Simulation summary

rhombohedral NaCd6F12 [R-3] by r²SCAN -> resistivity times mean free path along worst axis 59.3 ×10⁻¹⁶ Ω m²
dehydrated natrolite (Na2Al2Si3O10) [C2] by r²SCAN -> mean Bader charge (Na) 0.91 e, mean Bader charge (Al) 2.58 e, mean Bader charge (Si) 3.33 e, mean Bader charge (O) -1.70 e
Fr3Cs3H2F4 [C2/m] by r²SCAN+D3(BJ)-ATM -> hole mass (harmonic mean over directions) 8.170 m_e
tetragonal Mn3Pt [P-4m2], at a temperature of 300 K by r²SCAN -> frequency below which heat is carried (50%) 76 cm-1, frequency below which heat is carried (90%) 194 cm-1
Y2Cu6Al [P-3m1] by r²SCAN -> bulk modulus 105 GPa
orthorhombic Ti3Mo2Si3 [Amm2] by r²SCAN, for the best-conducting or the mean polarisation (remark: above a zero of ε1 at 0.60 eV that is too damped to count) -> energy of the lowest plasmon for the best-conducting or the mean polarisation 20.32 eV
FeRuTe2Se2 [Pm] by r²SCAN+rVV10 -> formation energy -0.32 eV/atom
rhombohedral Ca2ScBiO6 [R-3] by DD-RSH-CAM -> calculated band gap 4.98 eV
triclinic ordered CsTe0.5Se0.5S2 [P1] by GW (G₀W₀@r²SCAN) -> calculated band gap 2.22 eV
YS/Si(001) contact by r²SCAN -> interface energy 0.69 J/m²
RbKZn2As2 [P-3m1] by LDA -> volume 25.2 Å³/atom
monoclinic Sr2LuNbO6 [P21/c] by r²SCAN -> strongest infrared line 517 cm-1, strongest infrared line's intensity 1371 km/mol, total infrared intensity 12175 km/mol, highest polar longitudinal frequency 712 cm-1
trigonal NaCaLaCl6 [P3] by WC -> volume 23.0 Å³/atom
tetragonal NaGaTe2 [I-42d] by HSE06+D3 -> net magnetic moment 0.00 μB/atom
BiCu3O2(SeO3)2Cl [Pmmn] by HSE06+D3 -> formation energy -0.87 eV/atom
hexagonal CsS [P-6m2] by DD-RSH-CAM -> calculated smallest direct gap 4.222 eV
monoclinic VOF3 [P21/c], O(F), Wyckoff position 4e at (0.15, 0.64, 0.05), chemical potentials fixed by the host's decomposition products by r²SCAN+rVV10 with HSE06 band edges -> formation energy with Fermi level at valence band top (charge +2) -1.61 eV, formation energy with Fermi level at valence band top (charge 0) 1.97 eV, formation energy with Fermi level at valence band top (charge -1) 5.12 eV
triclinic TlAg2SnBr8 [P-1] by r²SCAN+rVV10 -> energy above hull 57 meV/atom, cohesive energy 2.60 eV/atom, density 5.52 g/cm³, formation energy with spin-orbit coupling -0.577 eV/atom
TiTa14Ru [Cmmm] by r²SCAN -> states at the Fermi level per eV per atom of its element (Ti 3d) 1.58, states at the Fermi level per eV per atom of its element (Ta 5d) 0.92, states at the Fermi level per eV per atom of its element (Ru 4d) 0.36
Ca2Ni4B4ON [Cmmm] by r²SCAN -> formation energy -0.87 eV/atom
tetragonal Ca2PdGa7 [P-4m2], gap: HSE06 by Meep, on r²SCAN -> mask's difference in best focus between two pitches 15.1 nm, contrast of the mask's dense lines 92.4 %
orthorhombic Dy3Cu4Si4 [Immm] by r²SCAN -> wavelength (dip in reflectance) 540 nm, reflectance (dip in reflectance) 45 %
ZrPd6Ag [P4/mmm] by r²SCAN -> mean interband ε2 from 800 to 2500 nm 23
monoclinic Ga2O3, Ga(i)-S(O) pair by HSE06 -> binding energy (positive if they attract) (S_O(0) + Ga_i(+1) → S_O–Ga_i(+1)) 0.23 eV